With r²SCAN + SOC, we obtain for electrons in the conduction band of Li$_{3}$YBi$_{2}$ (space group P$\bar{3}$m1) (remark: The undoped crystal's own electrons and holes change the coefficient by 10 μV/K or more up to 10²¹ per cm³ at 300 K, up to 10²¹ at 600 K and up to 10²¹ at 900 K, and the second set's often at heavier doping and lower temperature too. Those values hang on the overlap, and on giving electrons and holes the same relaxation time. r2SCAN can close a real gap. HSE06 gives these bands no gap) a S (600 K, doping 1e+18 cm⁻³) of -25 μV/K, a S (600 K, doping 1e+19 cm⁻³) of -26 μV/K, a S (600 K, doping 1e+20 cm⁻³) of -39 μV/K and a S (600 K, doping 1e+21 cm⁻³) of -70 μV/K.
With r²SCAN + SOC, we obtain for electrons in the conduction band of I-copper tungsten sulfide a S (600 K, doping 1e+18 cm⁻³) of -709 μV/K, a S (600 K, doping 1e+19 cm⁻³) of -511 μV/K, a S (600 K, doping 1e+20 cm⁻³) of -318 μV/K and a S (600 K, doping 1e+21 cm⁻³) of -159 μV/K.
With r²SCAN + SOC, we obtain for holes in CsBO2 (space group R-3c) (remark: The holes are so heavy that they may hop rather than move in bands, which the calculation assumes) a S (600 K, doping 1e+18 cm⁻³) of 788 μV/K, a S (600 K, doping 1e+19 cm⁻³) of 590 μV/K, a S (600 K, doping 1e+20 cm⁻³) of 391 μV/K and a S (600 K, doping 1e+21 cm⁻³) of 186 μV/K.
Calculations on free holes in yttrium(III) nitride (space group P6$_{3}$/mmc) with HSE06 + SOC yield a S (600 K, doping 1e+18 cm⁻³) of 512 μV/K, a S (600 K, doping 1e+19 cm⁻³) of 317 μV/K, a S (600 K, doping 1e+20 cm⁻³) of 146 μV/K and a S (600 K, doping 1e+21 cm⁻³) of 72 μV/K.